Calculated properties

hexagonal SrCaPt₆In₄ (P6/mmm) by r2SCAN meta-GGA => cell volume V 247.6 Å³, number of formula units Z 1
rhombohedral Hg₄ZnTe₅ (R3m) by PET-MAD-S 1.6 (machine-learned potential) => volume of the unit cell (hexagonal axes) 1023 Å³, number of formula units Z 3
Cd3GeN (Pm-3m) by MS2 => volume of the unit cell 93.90 Å³, number of atoms in the cell 5, volume per atom 18.78 Å³
CuTiTeO5 (P-1) by r2SCAN+rVV10 => unit cell volume 189.4 Å³, number of formula units Z 2, volume per atom 11.84 Å³
cubic Mn₆GaSiC₂ (Fm3̄m) by r2SCAN meta-GGA => volume of the conventional unit cell 487.6 Å³, number of atoms in the cell 40
tetragonal Fe₅SiB₂ (I4/mcm) by r2SCAN meta-GGA => volume of the unit cell 315.8 Å³, number of atoms in the cell 32
tetragonal ZrOSe (P4/nmm) by GGA-PBEsol => unit cell volume (6 atoms) 87.61 Å³
monoclinic CuInTeS (Cc) by HSE06 hybrid DFT => unit cell volume (16 atoms) 412.4 Å³, volume per atom 25.78 Å³
delafossite AgGaO₂ (R3̄m) by r2SCAN+D3 => unit cell volume (hexagonal axes) 142.1 Å³, number of formula units Z 3, volume per atom 11.84 Å³
rhombohedral V₂RuC (R3̄m) by r2SCAN meta-GGA => cell volume (hexagonal axes) 135.6 Å³, number of formula units Z 3
rhombohedral CdSnN₂ (R3m) by GGA-PBE => unit-cell volume (hexagonal axes, 12 atoms) 195.7 Å³
tetragonal TiAu₂ (I4/mmm) by HSE06 hybrid DFT => cell volume 101.5 Å³, number of atoms in the cell 6
monoclinic Ba₃Ta₂Se₉ (P2₁/c) by B3LYP (remark: it relaxed far from the starting structure) => cell volume V 1879 Å³, number of formula units Z 4
ThFeNi2Pt2 (Cmmm) by GGA-PBE => unit cell volume 194.4 Å³, number of atoms in the cell 12
trigonal BaTlSiH (P3m1) by GGA-PBEsol => unit cell volume 91.96 Å³, number of formula units Z 1
rhombohedral Na₃Ag₃Bi₂ (R3̄m) by AM05 => volume of the unit cell (hexagonal axes, Z = 3) 631.0 Å³